{"compound": "SnNb6S8", "space_group": "P-3", "method": "DFT-r2SCAN", "energy above the convex hull [meV atom⁻¹]": 50, "cohesive energy [eV/atom]": 5.53, "density of states at the Fermi level [per eV per atom]": 0.14, "unenhanced Sommerfeld coefficient γ [mJ/(mol K²)]": 5.0, "ρ_calc [g/cm^3]": 5.69, "formation energy with SOC [eV/atom]": -1.165}
{"compound": "SrAg2Al", "space_group": "Pnma", "method": "DFT-r2SCAN", "energy above the convex hull [meV atom⁻¹]": 31, "cohesive energy [eV/atom]": 3.04, "density of states at the Fermi level [per eV per atom]": 0.31, "unenhanced Sommerfeld coefficient γ [mJ/(mol K²)]": 2.92, "ρ_calc [g/cm^3]": 5.97}
{"compound": "NbW2Mo", "space_group": "Immm", "method": "DFT-r2SCAN", "energy above the convex hull [meV atom⁻¹]": 9, "cohesive energy [eV/atom]": 7.08, "density of states at the Fermi level [per eV per atom]": 0.40, "unenhanced Sommerfeld coefficient γ [mJ/(mol K²)]": 3.76, "ρ_calc [g/cm^3]": 14.2, "formation energy with SOC [eV/atom]": -0.069}
{"compound": "Mn2TiSi", "space_group": "P4/mmm", "method": "DFT-r2SCAN", "energy above the convex hull [meV atom⁻¹]": 121, "cohesive energy [eV/atom]": 4.33, "density of states at the Fermi level [per eV per atom]": 0.62, "unenhanced Sommerfeld coefficient γ [mJ/(mol K²)]": 5.88, "ρ_calc [g/cm^3]": 6.12}
{"compound": "EuGdMg2", "space_group": "P4/mmm", "method": "DFT-r2SCAN", "energy above the convex hull [meV atom⁻¹]": 8, "cohesive energy [eV/atom]": 2.50, "density of states at the Fermi level [per eV per atom]": 0.92, "unenhanced Sommerfeld coefficient γ [mJ/(mol K²)]": 8.72, "ρ_calc [g/cm^3]": 4.91}
{"compound": "La2Ce2H9", "space_group": "I4/mmm", "method": "DFT-r2SCAN", "energy above the convex hull [meV atom⁻¹]": 0.0, "cohesive energy [eV/atom]": 3.54, "density of states at the Fermi level [per eV per atom]": 0.22, "unenhanced Sommerfeld coefficient γ [mJ/(mol K²)]": 6.8, "ρ_calc [g/cm^3]": 5.39}
{"compound": "Co2CuSnGe", "space_group": "Pmma", "method": "DFT-r2SCAN", "energy above the convex hull [meV atom⁻¹]": 47, "cohesive energy [eV/atom]": 4.09, "density of states at the Fermi level [per eV per atom]": 0.44, "unenhanced Sommerfeld coefficient γ [mJ/(mol K²)]": 5.25, "ρ_calc [g/cm^3]": 8.90, "formation energy with SOC [eV/atom]": 0.006}
{"compound": "Y6Co2Ga", "space_group": "Immm", "method": "DFT-r2SCAN", "energy above the convex hull [meV atom⁻¹]": 19, "cohesive energy [eV/atom]": 4.33, "density of states at the Fermi level [per eV per atom]": 0.65, "unenhanced Sommerfeld coefficient γ [mJ/(mol K²)]": 13.77, "ρ_calc [g/cm^3]": 5.35}
{"compound": "La3Au2", "space_group": "I4/mmm", "method": "DFT-r2SCAN", "energy above the convex hull [meV atom⁻¹]": 60, "cohesive energy [eV/atom]": 4.41, "density of states at the Fermi level [per eV per atom]": 0.89, "unenhanced Sommerfeld coefficient γ [mJ/(mol K²)]": 10.55, "ρ_calc [g/cm^3]": 9.14, "formation energy with SOC [eV/atom]": -0.694}
{"compound": "Hf3AuC2", "space_group": "P6_3/mmc", "method": "DFT-r2SCAN", "energy above the convex hull [meV atom⁻¹]": 16, "cohesive energy [eV/atom]": 7.20, "density of states at the Fermi level [per eV per atom]": 0.60, "unenhanced Sommerfeld coefficient γ [mJ/(mol K²)]": 8.46, "ρ_calc [g/cm^3]": 13.87, "formation energy with SOC [eV/atom]": -0.919}
{"compound": "Ca2RhO4", "space_group": "Pbam", "method": "DFT-r2SCAN", "energy above the convex hull [meV atom⁻¹]": 16, "cohesive energy [eV/atom]": 5.27, "density of states at the Fermi level [per eV per atom]": 0.20, "unenhanced Sommerfeld coefficient γ [mJ/(mol K²)]": 3.29, "ρ_calc [g/cm^3]": 4.78}
{"compound": "Sr2Pt3ZnGe4", "space_group": "P-4m2", "method": "DFT-r2SCAN", "energy above the convex hull [meV atom⁻¹]": 11, "cohesive energy [eV/atom]": 4.52, "density of states at the Fermi level [per eV per atom]": 0.39, "unenhanced Sommerfeld coefficient γ [mJ/(mol K²)]": 9.1, "ρ_calc [g/cm^3]": 9.39, "formation energy with SOC [eV/atom]": -0.741}
{"compound": "Tl2MnF8", "space_group": "P-1", "method": "r2SCAN+U", "energy above the convex hull [meV atom⁻¹]": 85, "density of states at the Fermi level [per eV per atom]": 0.06, "unenhanced Sommerfeld coefficient γ [mJ/(mol K²)]": 1.5, "ρ_calc [g/cm^3]": 6.59, "formation energy with SOC [eV/atom]": -2.199}
{"compound": "PdAuO2", "space_group": "P6_3/mmc", "method": "DFT-r2SCAN", "energy above the convex hull [meV atom⁻¹]": 69, "cohesive energy [eV/atom]": 3.61, "density of states at the Fermi level [per eV per atom]": 0.33, "unenhanced Sommerfeld coefficient γ [mJ/(mol K²)]": 3.12, "ρ_calc [g/cm^3]": 10.29, "formation energy with SOC [eV/atom]": -0.309}
{"compound": "Ca3Cu4Ga4", "space_group": "I-43m", "method": "DFT-r2SCAN", "energy above the convex hull [meV atom⁻¹]": 30, "cohesive energy [eV/atom]": 3.37, "density of states at the Fermi level [per eV per atom]": 0.48, "unenhanced Sommerfeld coefficient γ [mJ/(mol K²)]": 12.4, "ρ_calc [g/cm^3]": 5.20}
{"compound": "Ni2RuIr", "space_group": "I-4m2", "method": "DFT-r2SCAN", "energy above the convex hull [meV atom⁻¹]": 41, "cohesive energy [eV/atom]": 5.67, "density of states at the Fermi level [per eV per atom]": 0.87, "unenhanced Sommerfeld coefficient γ [mJ/(mol K²)]": 8.16, "ρ_calc [g/cm^3]": 14, "formation energy with SOC [eV/atom]": 0.009}
{"compound": "Y3ZrZn4", "space_group": "P4/mmm", "method": "DFT-r2SCAN", "energy above the convex hull [meV atom⁻¹]": 21, "cohesive energy [eV/atom]": 3.34, "density of states at the Fermi level [per eV per atom]": 0.75, "unenhanced Sommerfeld coefficient γ [mJ/(mol K²)]": 14.16, "ρ_calc [g/cm^3]": 5.99}
{"compound": "LaRhPtIn", "space_group": "P-3m1", "method": "DFT-r2SCAN", "energy above the convex hull [meV atom⁻¹]": 68, "cohesive energy [eV/atom]": 5.20, "density of states at the Fermi level [per eV per atom]": 0.53, "unenhanced Sommerfeld coefficient γ [mJ/(mol K²)]": 4.96, "ρ_calc [g/cm^3]": 10.66, "formation energy with SOC [eV/atom]": -0.820}
{"compound": "LaCu4Ge2", "space_group": "Cmmm", "method": "DFT-r2SCAN", "energy above the convex hull [meV atom⁻¹]": 74, "cohesive energy [eV/atom]": 4.25, "density of states at the Fermi level [per eV per atom]": 0.30, "unenhanced Sommerfeld coefficient γ [mJ/(mol K²)]": 4.97, "ρ_calc [g/cm^3]": 7.83}
{"compound": "Ba2Ag15Ga2", "space_group": "R-3m", "method": "DFT-r2SCAN", "energy above the convex hull [meV atom⁻¹]": 57, "cohesive energy [eV/atom]": 2.87, "density of states at the Fermi level [per eV per atom]": 0.40, "unenhanced Sommerfeld coefficient γ [mJ/(mol K²)]": 18.1, "ρ_calc [g/cm^3]": 8.60}
{"compound": "ScCo6Sn6", "space_group": "P6/mmm", "method": "DFT-r2SCAN", "energy above the convex hull [meV atom⁻¹]": 90, "cohesive energy [eV/atom]": 4.02, "density of states at the Fermi level [per eV per atom]": 0.58, "unenhanced Sommerfeld coefficient γ [mJ/(mol K²)]": 17.7, "ρ_calc [g/cm^3]": 8.70, "formation energy with SOC [eV/atom]": -0.020}
{"compound": "Zr4MoZn3", "space_group": "P4/mmm", "method": "DFT-r2SCAN", "energy above the convex hull [meV atom⁻¹]": 11, "cohesive energy [eV/atom]": 4.36, "density of states at the Fermi level [per eV per atom]": 0.61, "unenhanced Sommerfeld coefficient γ [mJ/(mol K²)]": 11.44, "ρ_calc [g/cm^3]": 7.35}
{"compound": "ScRu2Ga", "space_group": "P4/mmm", "method": "DFT-r2SCAN", "energy above the convex hull [meV atom⁻¹]": 50, "cohesive energy [eV/atom]": 5.33, "density of states at the Fermi level [per eV per atom]": 0.86, "unenhanced Sommerfeld coefficient γ [mJ/(mol K²)]": 8.08, "ρ_calc [g/cm^3]": 8.79}
{"compound": "Sr2Pd6InP", "space_group": "Pmmn", "method": "DFT-r2SCAN", "energy above the convex hull [meV atom⁻¹]": 69, "cohesive energy [eV/atom]": 4.09, "density of states at the Fermi level [per eV per atom]": 0.37, "unenhanced Sommerfeld coefficient γ [mJ/(mol K²)]": 8.8, "ρ_calc [g/cm^3]": 7.64}